Calculated properties

Am(CN₂)Cl (P2₁/m) was studied in r²SCAN, where its effective electron mass along a* equals 5.5 m0, its effective electron mass in the b direction equals 8.8 m0 and its electron mass parallel to the c-axis equals 26 m0.

Within r²SCAN, SrLaNi₂P₂ (P3̄m1) is found to have a La 5d orbital occupancy per atom of 2.2, a La 4f orbital occupancy per atom of 0.2, a DOS-weighted average of E − E_F over occupied La 4f states of -1.81 eV, a Ni 3d orbital occupancy per atom of 8.9, a DOS-weighted average of E − E_F over occupied Ni 3d states of -1.70 eV and a P 3p orbital occupancy per atom of 4.2.

Within r²SCAN, Li₆U₂ZrN₆ (P3̄1m) is found to have an EFG V_zz (Li) of -0.09 ×10²¹ V/m², a (V_xx − V_yy)/V_zz at the Li site of 0.77, a modulus of the lithium nuclear quadrupole coupling e²Qq/h of 0.087 MHz, a highest-frequency Li NQR line of 0.048 MHz, an EFG V_zz (Zr) of 3.75 ×10²¹ V/m² and a (V_xx − V_yy)/V_zz at the Zr site of 0.00.

Within r²SCAN, LaIrZn2 (R3m) is found to have a plasma energy of 4.34 eV, a Fermi velocity v_F (rms) of 4.93 ×10⁵ m/s, a resistivity–mean free path product (ρλ) of 13.9 ×10⁻¹⁶ Ω m², a lowest Drude plasma frequency of 3.44 eV, a maximum Drude plasma frequency of 4.72 eV and a resistivity–mean free path product along the best axis of 11.9 ×10⁻¹⁶ Ω m².

Within r2SCAN+SOC, PdSe₆Br₂ (P1̄) (remark: The undoped crystal's own electrons and holes change the coefficient by 10 μV/K or more up to 10¹⁹ per cm³ at 900 K, and the second set's often at heavier doping and lower temperature too. Those values hang on the gap, and on giving electrons and holes the same relaxation time. r2SCAN usually makes a gap too narrow. HSE06 gives these bands a gap of 1.60 eV) is found to have an intrinsic carrier concentration n_i at T = 600 K of 3.6e+16 per cm³ and an intrinsic carrier concentration n_i at T = 900 K of 1.4e+18 per cm³.

Within r²SCAN, Ni₉Sn₂Te (P4/mmm) is found to have a DOS at the Fermi level of 0.62 per eV per atom.

Within r2SCAN+rVV10, CaLa₄P₅ (Immm) is found to have an average net Bader charge per Ca atom of 1.46 e, an average net Bader charge per La atom of 1.70 e and an average net Bader charge per P atom of -1.65 e.

Within r2SCAN+rVV10, Tl3LaY2Te6 (C2/m) is found to have an electron effective mass m_e* along the a direction of 0.45 m0, an effective electron mass in the b direction of 0.61 m0 and a conduction-band effective mass normal to the (001) plane of 3.0 m0.

Within r2SCAN+U, rutile CrO₂ is found to have a ΔH_f of -2.08 eV per atom. Measurements on it find a formation enthalpy of -590 kJ/mol, or -2.04 eV/atom (298 K).

CsSbCl3 (Pm-3m) was studied in r2SCAN+rVV10, where its B_0 equals 31 GPa.

Within r²SCAN, Y₂HfPt₄Ga₃ (P4̄m2) is found to have a DOS at the Fermi level of 0.63 per eV per atom.

Within r²SCAN, Sc2W2Si2C (C2/m) is found to have a DOS at the Fermi level of 0.22 per eV per atom.

Within r²SCAN, BaNiIr₂ (R3m) is found to have a product of resistivity and electron mean free path along the least favourable axis of 586 ×10⁻¹⁶ Ω m².

MgCdSe₂ (I4̄2d) was studied in r2SCAN+rVV10, where its specific isochoric heat capacity c_v at T = 298 K equals 0.318 J g⁻¹ K⁻¹.

Within r2SCAN+U, SrNpBr₆ (R3̄) is found to have an average volume per atom of 36.6 Å3/atom.

Within r²SCAN, BaMgF₄ (Cmc2₁) is found to have a second-order elastic constant C44 of 25.0 GPa, a second-order elastic constant C55 of 56.1 GPa and a second-order elastic constant C66 of 32.9 GPa.

Within r2SCAN+rVV10, the (101̄) facet of C₂₆H₂₀N₄O₁₈Tb₂ (P1̄) (H (out of CH) termination above 2 H (out of CH₂O), O, a half layer of C₂H₂O₂, CO (out of CH₂O), C (out of CH) and C₂H, from the bulk band edges) (remark: 4f levels left out) is found to have an E_vac − E_CBM of 3.42 eV.

Within MS-B86bl, MgGa2Se4 (P-42m) (remark: doubtful) is found to have a hole effective mass (harmonic mean over directions) of 0.874 m0.

Cd₂(AsO₄)F (C2/c) was studied in r²SCAN, where its electron DOS effective mass equals 0.33 m0, its effective density of states at the conduction band edge at 300 K equals 4.8e+18 per cm³, its CB1–CB2 separation equals 2.27 eV, its hole effective mass equals 3.3 m0, its density of states effective mass of holes equals 4.8 m0 and its effective density of states at the valence band edge at 300 K equals 2.7e+20 per cm³.

Within revPBE, HfAu3 (Pmmn) is found to have an average volume per atom of 18.7 Å3/atom.

Within r²SCAN, BaLa₈Ir₄ (C2/m) is found to have an average net Bader charge per Ba atom of 0.44 e, an average net Bader charge per La atom of 1.04 e and an average net Bader charge per Ir atom of -2.18 e.

Mg₂NiSn₂ (C2/m) was studied in r²SCAN, where its ε_2 at 0.5 eV excluding the intraband (Drude) term equals 45, its ε_2 at 0.75 eV excluding the intraband (Drude) term equals 36, its ε_2 at 1 eV excluding the intraband (Drude) term equals 30, its ε_2 at 1.25 eV excluding the intraband (Drude) term equals 25, its ε_2 at 1.5 eV excluding the intraband (Drude) term equals 23 and its ε_2 at 2 eV excluding the intraband (Drude) term equals 28.

Within HSE06, AgCu5 (P4/mmm) (at 20 GPa) is found to have a calculated energy gap of 0.00 eV.

Within r²SCAN, TiRhPdGe (I4̄m2) is found to have a real part of the dielectric constant at a wavelength of 633 nm of 8.6 and an ε″(633 nm) of 23.